Compound, Symmetry, System, Functional, Remark, Result
EuMgZn, #189, -, r²SCAN, -, unscreened plasma frequency 3.16 eV; RMS Fermi velocity 3.32 ×10⁵ m/s; resistivity–mean free path product (ρλ) 18.9 ×10⁻¹⁶ Ω m²; minimum unscreened plasma frequency 2.69 eV; maximum plasma frequency 3.93 eV; ρλ along the most favorable axis 12.5 ×10⁻¹⁶ Ω m²
KTiF4, #62, -, HSE06, -, maximum absolute site-projected moment within Ti spheres 0.70 Bohr magnetons
Sb2OF8, #13, -, r2SCAN+rVV10, -, O-site V_zz 16.9 ×10²¹ V/m²; quadrupole asymmetry parameter for oxygen 0.28; magnitude of the O quadrupole coupling constant 10.5 MHz; highest pure quadrupole resonance frequency of oxygen 3.09 MHz
Zn(NO3)2·2H2O, #14, n-type carriers, r2SCAN + spin-orbit coupling, "The electrons are so heavy that they may hop rather than move in bands, which the calculation assumes", peak τ-scaled power factor σS²/τ at 300 K 12 ×10¹⁰ W/(m K² s); peak τ-scaled power factor σS²/τ at 600 K 14 ×10¹⁰ W/(m K² s); peak τ-scaled power factor σS²/τ at 900 K 12 ×10¹⁰ W/(m K² s)
bcc elemental chromium, -, -, r²SCAN, -, magnetic moment 0.00 μB per atom
Ca2Sn3O8, #186, -, r²SCAN, signs depend on the cell's orientation, ionic contribution to the electro-optic coefficient r33 1.46 pm/V; ionic contribution to the electro-optic coefficient r13 -0.23 pm/V; ionic contribution to the electro-optic coefficient r51 -0.16 pm/V
MgSc2Cd, Fm-3m, -, TPSS, -, formation energy -0.17 eV atom⁻¹
MgGa2Te4, #82, "wavelength: 430, thickness: 400, diameter: 20, bias: 0.8, gap: HSE06, bands: semilocal", AMSET (on r2SCAN's bands), -, μ_n (photodiode) 94.6 cm²/Vs; hole mobility in the photodiode 49.5 cm²/Vs
AgZnAuSiTe4 (1 0 3), #82, -, r²SCAN, -, surface energy γ 0.27 J/m^2
Hg2CdTeSe2, Cmc21, -, r2SCAN+rVV10, -, average Hg Bader charge 0.38 e; average Cd Bader charge 0.70 e; average Te Bader charge -0.38 e; average Se Bader charge -0.54 e
V2MnNiIr2Al2, #115, -, r²SCAN, -, density 10.2 g/cm^3
BaIn2Bi2, #194, -, r2SCAN+rVV10, -, volume-normalized absorption cross section of a small nanosphere in water (400–700 nm) 9.5 μm²/μm³; volume-normalized absorption cross section of a small nanosphere in water (700–1350 nm) 2.0 μm²/μm³